DFT results

Crystal & Space group & System & Functional & Remark & Result \\
\hline
theta-TaN & P-6m2 & electrons as charge carriers & r²SCAN + spin-orbit coupling & The undoped crystal's own electrons and holes change the coefficient by 10 μV/K or more up to 10²⁰ per cm³ at 300 K, up to 10²⁰ at 600 K and up to 10²¹ at 900 K, and the second set's often at heavier doping and lower temperature too. Those values, of which some even have their sign reversed, hang on the overlap, and on giving electrons and holes the same relaxation time. r2SCAN can close a real gap. HSE06 gives these bands no gap & maximum power factor per unit relaxation time (PF/τ) at 300 K 5.6 ×10¹⁰ W/(m K² s); maximum power factor per unit relaxation time (PF/τ) at 600 K 15 ×10¹⁰ W/(m K² s); maximum power factor per unit relaxation time (PF/τ) at 900 K 25 ×10¹⁰ W/(m K² s) \\
Ti2Co3Ga & P-3m1 & (10-10) slab, 3.5 Å film & PBEsol+DMFT & - & calculated E_gap 0.00 eV \\
Rb2AgYF6 & Fm-3m & - & rSCAN & doubtful: it includes the strain energy of another functional's geometry & formation energy -3.17 eV atom⁻¹ \\
AgGaO(SO4) & C2/c & - & r2SCAN & - & K_0 94 GPa \\
MgTa2Ir3Sb3 & Cc & N on Sb's site, site 4a at 0.27 0.42 0.75 & r²SCAN with HSE06 band edges & further charges may be stable & zero-phonon energy for hole capture at a centre of charge -4 0.84 eV; structural relaxation energy after a defect of charge -4 captures a hole 0.07 eV; peak photon energy emitted if hole capture by the -4 charge state is radiative 0.76 eV; spectral width of the emission at T = 300 K (h⁺ capture, initial q = -4) 0.14 eV \\
SO2 & Aea2 & - & HSE06+D3(BJ) & - & frequency of the lowest Γ-point optical mode (negative values denote imaginary frequencies) 58.62 cm-1 \\
Cu2CdSnSe2S2 & Fmm2 & Cd vacancy, in the growth that favours it most & r²SCAN with HSE06 band edges & - & defect formation energy at mid-gap 1.30 eV \\
Ca2(BO3)Cl & P2_1/c & - & r2SCAN & - & maximum phonon frequency 1354 cm-1; highest zone-center longitudinal optical phonon frequency 1354 cm-1; first moment of the normalized phonon density of states 417 cm-1; Debye temperature from the mean lattice vibrational frequency 799 K; largest phonon DOS gap 264 cm-1; vibrational zero-point energy 77.5 meV/atom \\
LiScS2 & R-3m & electrons & HSE06 + spin-orbit coupling & - & Seebeck coefficient S at T = 600 K and doping concentration 1e+18 cm⁻³ -632 μV K⁻¹; Seebeck coefficient S at T = 600 K and doping concentration 1e+19 cm⁻³ -434 μV K⁻¹; Seebeck coefficient S at T = 600 K and doping concentration 1e+20 cm⁻³ -241 μV K⁻¹; Seebeck coefficient S at T = 600 K and doping concentration 1e+21 cm⁻³ -87 μV K⁻¹ \\
BaCd2 & Imma & - & r2SCAN & - & 450 nm reflectance 52 %; 550 nm reflectance 59 %; 633 nm reflectance 61 %; 650 nm reflectance 60 % \\
IrSn2–InAs(110) interface & - & - & r²SCAN with HSE06 band edges & this method failed its lab check & n-type barrier height -0.31 eV; p-type barrier height 0.56 eV \\
Sr2Ge3O8 & C2/m & - & r²SCAN0 & - & calculated E_gap 5.96 eV \\
ScTe & P63/mmc & S substituting for Te (site 2 of 2), 25% S & r²SCAN+rVV10 & doubtful: the average over energy may be far from the value at the Fermi level itself, and can even change the other way & electronic DOS in a window of about ±0.4 eV centered on the Fermi energy 0.667 states/eV per atom \\
Ag3(CO3)2 & P-1 & - & r²SCAN+rVV10 & - & E_hull 25 meV/atom; cohesive energy 4.70 eV atom⁻¹; calculated density 5.32 g cm⁻³ \\
Sr3Zn3In & Cmcm & - & r2SCAN & - & d_NN(Zn–Zn) 2.65 angstrom; Zn–In nearest-neighbor distance 2.85 angstrom; Sr–Zn nearest-neighbor distance 3.25 angstrom \\
Ti2GaC(0001)/NdScO3(100) & - & - & r²SCAN+rVV10 with HSE06 band edges & this method failed a lab check: a barrier's change between two metals on one substrate; 4f levels left out & n-type barrier height 1.30 eV; p-type barrier height 4.82 eV \\